Computed values

At the HSE06 level, CeHfSbO$_{6}$ (P$\bar{3}$1c) (remark: the magnetic order is undecided) shows a total spin moment of 1.00 μB per formula unit.
According to r2SCAN+rVV10, MgGeP$_{2}$ (magnesium germanium phosphide) (I$\bar{4}$2d) has a total spin moment of 0.00 μB per formula unit.
According to HSE06, CsLiGa2S2Br4 (P1) has a total spin moment of 0.00 μB per formula unit.
According to r2SCAN+rVV10, InTaS$_{4}$ (P6$_{3}$/mmc) (remark: the magnetic order is undecided) has a total spin moment of 0.85 μB per formula unit.
According to r2SCAN, LaZn2Al2 (I4/mmm) has a total spin moment of 0.00 μB per formula unit.
According to r2SCAN+rVV10, MnRu$_{2}$Al (I4/mmm) has a total spin moment of 0.00 μB per formula unit.
According to r2SCAN, K$_{7}$CaGd$_{2}$B$_{15}$O$_{30}$ (R32) has a total spin moment of 14.00 μB per formula unit.
At the PBEsol level, Fe4PtNi (P6/mmm) (remark: another spin order may be lower) shows a total spin moment of 8.26 μB per formula unit.